Crystal; Symmetry; Case; Method; Remark; Result; expt.
Sr2FeTeO6; #14; -; r2SCAN+U; -; "density 5.88 g/cm³; energy above competing phases 17 meV/atom"; -
BaMg2Sb2; #164; -; GGA-PBE; -; energy of formation -0.8 eV/atom; -
Bi2O2BrCl3; #8; -; r2SCAN+rVV10; -; net moment 0.0 μB/atom; -
half-Heusler TiNiSi; -; -; GGA-PBEsol; -; "hole mass (harmonic mean over directions) 1.149 m_e; shear modulus (Hill average) 100.1 GPa; Young's modulus (Hill average) 251.2 GPa; elastic constant C11 288.4 GPa; elastic constant C12 111.5 GPa"; -
Li6MgF8; #225; compare: mixture; BEEF-vdW; -; "formation energy in BEEF-vdW -3.158 eV per atom; spread of the formation energy over BEEF-vdW's ensemble 0.247 eV per atom; spread of the energy above the mixture of its competing phases 11 meV per atom; share of the ensemble in which it lies below the mixture of its competing phases 0.0 %"; -
NiCu3; #187; -; revPBE; doubtful: it includes the strain energy of another functional's geometry; energy of formation 0.1 eV/atom; -
TiMoGe; #156; -; GGA-PBEsol; -; lowest optical phonon at the zone centre (negative if imaginary) 139.2 cm⁻¹; -
Ti2CuGa; #139; cell parameters taken from Ti2CuAl; GGA-PBEsol; -; "resistivity times mean free path, ρλ (mean over directions) 6.742 10⁻¹⁶ Ω m²; resistivity times mean free path, ρλ (in the basal plane) 5.709 10⁻¹⁶ Ω m²; resistivity times mean free path, ρλ (along c) 10.56 10⁻¹⁶ Ω m²"; -
RbZnP; P63/mmc; gap: HSE06, wavelength: 589, thickness: 500; an independent-particle absorption spectrum (r2SCAN, shifted to HSE06's gap); -; "theoretical height of the onset of absorption above the band gap 0.04 eV; refractive index at 589 nm 3.06; birefringence at 589 nm 1.094"; -
Ba3MgNb2O9; P-3m1; neutral O vacancy, O-rich; r²SCAN; -; defect formation energy 6.5 eV; -
NbRuPd2; P4/mmm; -; r²SCAN; -; "density 11.30 g/cm³; cohesive energy 5.53 eV/atom; states at Fermi level 0.83 per eV per atom"; -
alpha-Zr; P63/mmc; -; GGA-PBEsol; doubtful: the k-mesh, or the interpolation on it, may be too coarse; electron-phonon coupling constant λ 0.733; electron–phonon coupling constant 0.41 (empirical value)